{"formula": "CrMoB4", "sg": "P6/mmm", "xc": "HSEsol", "remark": "doubtful", "cell volume V [Å³]": 97.61, "number of atoms in the cell": 12}
{"formula": "SrZnAsH", "sg": "R-3m", "xc": "MACE-MPA-0 (machine-learned potential)", "cell volume V (hexagonal axes) [Å³]": 486.7, "number of atoms in the cell": 24, "volume per atom [Å³]": 20.28}
{"formula": "BaMgAu2", "sg": "R-3m", "xc": "r²SCAN+SOC", "cell volume V (hexagonal axes, Z = 3) [Å³]": 321.2, "volume per atom [Å³]": 26.77}
{"formula": "KEuAu2Al2", "sg": "Cm", "xc": "MACE-MPA-0 (machine-learned potential)", "cell volume V (Z = 2) [Å³]": 294.9}
{"formula": "Cu15Te8", "sg": "P3m1", "xc": "r2SCAN", "cell volume V [Å³]": 438.8, "number of atoms in the cell": 23}
{"formula": "Mn6Bi3SeS2", "sg": "C2/m", "xc": "SevenNet-l3i5 (machine-learned potential)", "cell volume V [Å³]": 440.2, "number of atoms in the cell": 24}
{"formula": "La(TeO2)(SO4)", "sg": "P-421m", "xc": "r²SCAN+rVV10", "cell volume V [Å³]": 275.4, "number of formula units Z": 2, "volume per atom [Å³]": 15.30}
{"formula": "V2WMo", "sg": "Fm-3m", "xc": "r2SCAN", "cell volume V [Å³]": 229.5, "number of formula units Z": 4}